Computed values

At the r2SCAN+rVV10 level, Ge3TeSe2 (P-3m1) shows a volume of the unit cell of 303.2 Å³, a number of formula units Z of 2 and a volume per atom of 25.27 Å³.